We ran r²SCAN on SrNi4Ga2 (space group I4/mcm) and found that its electrons per atom (filled shells, Ni 3d) is 8.9, its band centre from the Fermi level (filled shells, Ni 3d) is -1.77 eV, its electrons per atom (filled shells, Ga 4s) is 1.4, its band centre from the Fermi level (filled shells, Ga 4s) is -7.02 eV, its electrons per atom (filled shells, Ga 4p) is 2.6 and its band centre from the Fermi level (filled shells, Ga 4p) is -3.18 eV.
When Pb7Bi4Se13 (space group C2/m, monoclinic) is calculated with r2SCAN + spin-orbit coupling, the valence spin splitting is 0.00 meV, the valence spin splitting coefficient α is 0.00 eV Å, the conduction spin splitting is 0.00 meV and the conduction spin splitting coefficient α is 0.00 eV Å.
When PdNiAuIn (space group Pmmm, orthorhombic) (-2% biaxial strain in the (001) plane) is calculated with r²SCAN, the density of states within about 0.2 eV of the Fermi level is 0.272 states/eV per atom, the energy relative to the unstrained cell is 8.957 meV/atom and the mean in-plane stress, positive in tension is -4.812 GPa.
When CdPuCl6 (space group C2/m) is calculated with r2SCAN+rVV10, the magnetisation is 0.21 T.
We ran r2SCAN+rVV10 on CsYCdSe3 (space group Cmcm) and found that its band centre from the valence band top (filled shells, Se 4p) is -1.62 eV.
We ran r2SCAN+rVV10 on InGe3Te (space group P63mc) and found that its net magnetic moment is 0.00 μB/atom.
When PbCdSn2Te4 (space group C2/m, monoclinic) is calculated with HSE, the calculated smallest direct gap is 1.052 eV.
When Y4InGa (space group P21/m) is calculated with r²SCAN, the plasma frequency is 1.27 eV, the rms Fermi velocity is 2.20 ×10⁵ m/s, the resistivity times mean free path is 73.9 ×10⁻¹⁶ Ω m², the lowest plasma frequency is 1.16 eV, the highest plasma frequency is 1.34 eV and the resistivity times mean free path along best axis is 64.5 ×10⁻¹⁶ Ω m².
We ran r²SCAN on C14 LuMg2 and found that its resistivity times mean free path along worst axis is 15.0 ×10⁻¹⁶ Ω m².
When K2Ga2As2O7 (space group P-3m1, trigonal) is calculated with r²SCAN, the mean Bader charge (K) is 0.87 e, the mean Bader charge (Ga) is 1.97 e, the mean Bader charge (As) is 1.74 e and the mean Bader charge (O) is -1.31 e.
We ran r²SCAN on Sc6Se2S (space group P21/c) and found that its states at the Fermi level per eV per atom of its element (Sc 3d) is 0.91, its states at the Fermi level per eV per atom of its element (Se 4p) is 0.042 and its states at the Fermi level per eV per atom of its element (S 3p) is 0.053.
We ran GGA-PBEsol on Cs2AgBr (space group R3m, rhombohedral) and found that its lowest optical phonon at the zone centre (negative if imaginary) is 41.60 cm⁻¹, its mean electronic relative permittivity is 3.745 and its long-wavelength refractive index (mean over directions) is 1.935.
When Zr4AgCu (space group I422) is calculated with GGA-PBEsol, the elastic constant C33 is 158.3 GPa, the elastic constant C44 is 8.95 GPa, the Drude plasma energy (mean over directions) is 3.424 eV, the Drude plasma energy (in the basal plane) is 3.319 eV, the Drude plasma energy (along c) is 3.626 eV and the resistivity times mean free path, ρλ (mean over directions) is 10.95 10⁻¹⁶ Ω m².
We ran r2SCAN+rVV10 on Pt5IrSe12 (space group C2/m, monoclinic) and found that its volume is 21.3 Å³/atom.
We ran r2SCANh, of the electrons alone, at long wavelengths on magnesium silicon arsenide (space group Pna2_1, orthorhombic) and found that its birefringence is 0.063 and its refractive index is 2.854.
When a Li dopant on a Ca site (Li_Ca) in Ca6HfO8 (space group Fm-3m, cubic) (in the growth that favours it most) is calculated with r2SCAN with HSE06 band edges (remark: further charges may be stable), the formation energy with Fermi level at valence band top (charge +1) is 1.99 eV, the formation energy with Fermi level at valence band top (charge 0) is 1.75 eV and the formation energy with Fermi level at valence band top (charge -1) is 2.90 eV.